First-principles data

According to MACE-MPA-0 (machine-learned potential), BaZn2Ge2 [Fmmm, no. 69] has a volume of the conventional unit cell (20 atoms) of 449.4 Å³ and a volume per atom of 22.47 Å³.

At the PET-MAD-S 1.6 (machine-learned potential) level, CuAgP [F-43m, no. 216] shows a unit cell volume of 192.0 Å³ and a number of formula units Z of 4.

At the r2SCAN+rVV10 level, MoBrCl3 [C2/m] shows a cell volume (20 atoms) of 483.1 Å³.

At the r2SCAN level, MgY2Se4 [Fmm2, no. 42] (remark: doubtful: a label or description may not fit the structure that was computed) shows a cell volume (28 atoms) of 735.7 Å³.